[TPSS] W-Co compound WCo3 (space group Pm-3n, No. 223) (remark: another spin order may be lower): total magnetic moment = 2.68 μB per formula unit
[DFT-PBE] K2Mg2BiSb (space group P4mm): total spin moment = 0.00 μB per formula unit
[DFT-r2SCAN] KAgZn2As2Se6 (space group I222, No. 23): total magnetic moment = 0.00 μB/formula unit
[DFT-r2SCAN] strontium indium phosphide (SrInP) (space group Pnma, No. 62): net magnetisation per formula unit = 0.00 μB